beta-MgMoO4 in C2/m, interstitial H by derived from the study of a defect (r2SCAN, against HSE06's band edges), and from the study of self-trapping (r2SCAN, with the carrier's self-interaction removed) => energy to replace an electron hole with H⁺ -1.41 eV